Computed values

In experiments on unstrained SrLaGaO4 (tetragonal), the static permittivity is 22 (microwave frequencies). Within r²SCAN, SrLaGaO4 in I4mm (on the lattice of SrLaAlO4) is found to have a static dielectric constant of 21.

scandium niobate (ScNbO4) in C2/c, #15 was studied in r²SCAN shifted to the HSE06 gap, where its refractive index at 589 nm (along b) equals 2.18, its refractive index at 589 nm (at 55° from a) equals 2.27 and its refractive index at 589 nm (at 12° from c) equals 2.34.

Ba3MoN3 in Cmcm, #63 was studied in HSE, where its density of states within about 0.4 eV of the Fermi level equals 0.273 states/eV per atom.

TiV3Mo4 in P4/mmm, #123 was studied in r²SCAN, where its colour CIELAB (L*) equals 82, its colour CIELAB (a*) equals -2, its colour CIELAB (b*) equals 3 and its colour CIELAB (C*) equals 3.

Sb 3d core electrons in ordered In0.25Ga0.75Sb in P-43m, #215 (reference: antimony, in space group 166) was studied in r²SCAN, where its binding energy from the valence band top equals 527.71 eV, its binding energy shift equals -0.49 eV, its initial state part of the shift equals -0.82 eV and its screening part of the shift equals 0.33 eV.

A K substitutional on Ba (K_Ba) in Ba(PF6)F in P-1, #2 (in the growth that favours it most) was studied in r²SCAN with HSE06 band edges (remark: further charges may be stable), where its formation energy with Fermi level in mid gap equals -1.07 eV.

Within r²SCAN with spin–orbit coupling, CrNiPdPt in I-4m2, #119 is found to have an orbital moments (spins along c, Ni) of 0.039 μB.

Within r²SCAN, RhPdGe in F-43m, #216 is found to have a reflectance (450 nm) of 44 %, a reflectance (550 nm) of 52 %, a reflectance (633 nm) of 56 % and a reflectance (650 nm) of 56 %.